r2SCAN+rVV10 run on Hg(NO3)(OH) (#14) finished: energy separation between the two highest valence bands = 0.00 eV
PBEsol+SOC run on ZnNi3 (#139) finished: net magnetic moment μ = 0.25 μB per atom
r2SCAN with spin–orbit coupling run on RhPd6Pt (#123) finished: MAE density = 1.99 MJ/m³, magnetocrystalline anisotropy energy = 1.5 meV per magnetic atom, anisotropy field = 13 T, dimensionless magnetic hardness (κ) = 4.13, BH_max limit = 29 kJ/m³, μ₀M_spin = 0.38 T
hybrid DFT (HSE06) run on ordered MgAs0.5P3.5 (#1), (001)-plane biaxial strain: -2% finished: maximum first-shell As–neighbour separation r_max = 2.287 Å, out-of-plane strain normal to (001) = 1.172 %
DFT (r2SCAN) run on TiNbMnFe (#216) finished: imaginary dielectric function ε_2 (interband only) at 3 eV = 27, imaginary dielectric function ε_2 (interband only) at 5 eV = 16
r2SCAN+U+rVV10 run on RbFe2SnBr8 (#1) finished: E_form = -0.94 eV/atom
DFT (r2SCAN) run on SrCa2LaAu4 (#166) finished: ρλ product along the least favorable axis = 15.7 ×10⁻¹⁶ Ω m²
r2SCAN+rVV10 run on Ga3Te2 (#164) finished: E_form = -0.31 eV/atom
HSE12 run on D03 Ta3W (#225), (110) surface plane, d_slab = 9.2 Å finished: near-Fermi-level density of states (DOS, window half-width ≈ 0.2 eV) = 0.754 states/eV per atom
PET-MAD-S 1.6 (machine-learned potential) run on WC-type MoP, applied [11-20]–[0001] shear of +1.2% finished: ΔE vs. the undeformed cell = 1.006 meV per atom, shearing stress = 1.829 GPa
optB88-vdW run on K2LiP (#160) (remark: doubtful: it relaxed to a cell whose proportions differ from the given one's by over 8%) finished: effective mass of electrons = 0.18 mₑ
DFT (r2SCAN) run on Ba4Au3Bi (#139) finished: mean atoms-in-molecules (AIM) basin volume for Ba = 28.4 Å^3, mean atoms-in-molecules (AIM) basin volume for Au = 38.0 Å^3, mean atoms-in-molecules (AIM) basin volume for Bi = 46.4 Å^3